TaPd5Au2 (I4/mmm); r²SCAN; states at Fermi level with spin-orbit coupling: 0.37 per eV per atom
SiAlZrBOxNy glass (Si:Al:Zr:B = 61:15:13:11, O:N = 55:45); r²SCAN+rVV10 (remark: a learned potential made the glass); harmonic heat capacity (500 K): 0.868 J/(g K); harmonic heat capacity (600 K): 0.926 J/(g K)
La2Pt3AgAl4 (P-4m2); r²SCAN; electrons per atom (filled shells, La 5d): 2.1; band centre from the Fermi level (filled shells, La 5d): -2.44 eV; electrons per atom (filled shells, La 4f): 0.2; band centre from the Fermi level (filled shells, La 4f): -1.93 eV; electrons per atom (filled shells, Pt 5d): 9.0; band centre from the Fermi level (filled shells, Pt 5d): -3.64 eV
TlWSbO6 (Ima2); HSE06; theoretical least direct gap: 4.37 eV; theoretical band gap with spin-orbit coupling: 4.16 eV; theoretical least direct gap with spin-orbit coupling: 4.31 eV